Computed values

* SrMg$_2$Zn$_9$ (R$\bar{3}$m): r²SCAN electron occupation of the 3d subshell per zinc atom 10, mean energy of the filled zinc 3d states measured from the Fermi level -7.85 eV
* L12 Ni3Ge (Pm-3m), (110) surface, ending in half a plane of Ni over NiGe: r²SCAN surface energy per unit area 2.18 J/m2
* Tl$_3$PuBr$_6$ (P2$_1$/c): r2SCAN+U E$_f$ -1.40 eV/atom
* ordered Hf$_{0.2}$Ti$_{0.8}$S$_2$ (P$\bar{3}$m1), biaxially strained by -3% in the (0001) plane: rVV10 density of states within about 0.4 eV of the Fermi energy 0.219 states/eV per atom
* Ba$_2$CaGa$_2$P$_4$ (C2/m), n-type carriers: r2SCAN + spin-orbit coupling (remark: The undoped crystal's own electrons and holes change the coefficient by 10 μV/K or more up to 10¹⁸ per cm³ at 600 K and up to 10¹⁹ at 900 K, and the second set's often at heavier doping and lower temperature too. Those values hang on the gap, and on giving electrons and holes the same relaxation time. r2SCAN usually makes a gap too narrow. HSE06 gives these bands a gap of 0.86 eV) maximum PF/τ at 300 K 11 ×10¹⁰ W/(m K² s), maximum PF/τ at 600 K 26 ×10¹⁰ W/(m K² s), maximum PF/τ at 900 K 38 ×10¹⁰ W/(m K² s)
* RbCeCuSe$_3$ (Cmcm): r2SCAN+rVV10 average QTAIM atomic volume of Rb 27.5 Å³, average QTAIM atomic volume of Ce 19.1 Å³, average QTAIM atomic volume of Cu 14.8 Å³, average QTAIM atomic volume of Se 34.6 Å³
* CuCr$_2$O$_6$ (P$\bar{1}$): r2SCAN+U elastic tensor component C$_{44}$ 49.2 GPa, elastic tensor component C$_{55}$ 57.1 GPa, elastic tensor component C$_{66}$ 27.8 GPa, elastic tensor component C$_{14}$ 14.5 GPa, elastic tensor component C$_{15}$ -30.0 GPa, elastic tensor component C$_{16}$ 1.1 GPa
* LaPdAuAl$_2$ (P4/nmm): r²SCAN bandgap calculated with spin–orbit coupling (SOC) 0.00 eV